At the PET-OMAD-S (machine-learned potential) level, Cd3Hg2SSe4 (R3m) shows a cell volume V (hexagonal axes) of 830.9 Å³, a number of atoms in the cell of 30 and a volume per atom of 27.70 Å³. According to SevenNet-0 (machine-learned potential), GeSiCSn (Pmm2) (remark: doubtful: it relaxed to a cell whose proportions differ from the given one's by over 8%) has a cell volume V (4 atoms) of 71.58 Å³. At the r2SCAN level, Sn2GeSi (P3) shows a cell volume V (76 atoms) of 2127 Å³ and a volume per atom of 27.99 Å³. At the r2SCAN+rVV10 level, MgZn2As2 (P-3m1) shows a cell volume V (5 atoms) of 93.90 Å³ and a volume per atom of 18.78 Å³. At the r2SCAN level, LiAlO2 (Pmmn) shows a cell volume V (8 atoms) of 64.00 Å³ and a volume per atom of 8.000 Å³. According to r2SCAN+rVV10, GaHfS3 (P3m1) has a cell volume V of 222.1 Å³, a number of formula units Z of 2 and a volume per atom of 22.21 Å³. At the PET-OMat-S+D3(BJ) (machine-learned potential) level, ZrSn4S4Se6 (P3m1) shows a cell volume V (Z = 1) of 364.7 Å³. According to r2SCAN, Ba2MgS2Br2 (I4/mmm) has a cell volume V of 411.0 Å³ and a number of formula units Z of 2.